First-principles data

At the r2SCAN with spin–orbit coupling level, chalcopyrite MgSiAs2 (I-42d) shows a σa/τ (undoped, 900 K) of 0.00046 ×10¹⁸ per Ω m s and a c-axis electrical conductivity per relaxation time σ/τ of the undoped material at 900 K of 0.00046 ×10¹⁸ per Ω m s.